Computed values

Task: estimate the a dielectric-dependent hybrid + spin-orbit coupling result for the junction between SrSnO3 and Ba0.5Pb0.5Hf0.75Ti0.25O3 (substrate: Ba0.5Pb0.5Hf0.75Ti0.25O3(001)) (remark: this method failed a lab check: barrier for electrons).
Answer: band offset CBM(second layer) − CBM(first layer) 0.657 eV

Q: What does r2SCAN with HSE06 band edges give for N on Sb's site in RhSb2 (P21/c) (site 4e at 0.16 0.14 0.83, in the growth that favours it most)?
A: The formation energy in the 0 charge state with the Fermi level at the valence band maximum is 4.36 eV and the formation energy in the -2 charge state with the Fermi level at the valence band maximum is 4.98 eV.